Computed values

[r²SCAN] V4Ir5Ga (P4/mmm): energy above hull = 31 meV/atom, cohesive energy = 6.27 eV/atom, states at Fermi level = 0.61 per eV per atom, unenhanced Sommerfeld coefficient = 14.4 mJ/(mol K²), density = 14.89 g/cm³, formation energy with spin-orbit coupling = -0.547 eV/atom
[r²SCAN] tetragonal Pt₆NiCr (P4/mmm): energy above hull = 2 meV/atom, cohesive energy = 5.50 eV/atom, states at Fermi level = 1.25 per eV per atom, unenhanced Sommerfeld coefficient = 23.60 mJ/(mol K²), density = 18.28 g/cm³, formation energy with spin-orbit coupling = -0.209 eV/atom